MoSi2-type Au<sub>2</sub>Al, +1% biaxial strain parallel to (001), zero out-of-plane strain / SOGGA (remark: without LO-TO splitting) / highest optical phonon frequency at Γ 197 cm-1
MgCr<sub>2</sub>Ir<sub>3</sub> (P4/mmm), 193Ir Mössbauer spectrum / r2SCAN / ⟨δ⟩ relative to Ir metal 0.93 mm/s
UPt<sub>2</sub>Ge<sub>2</sub> (P4/nmm) / r2SCAN / Fermi-level density of states 0.45 per eV per atom
Y<sub>4</sub>Ni<sub>2</sub>Zn<sub>5</sub> (P2/m) / r2SCAN / nearest-neighbour Ni–Ni distance 2.52 Å / nearest-neighbour Zn–Zn distance 2.58 Å / distance between the nearest nickel and zinc atoms 2.62 Å / distance between the nearest yttrium and nickel atoms 2.74 Å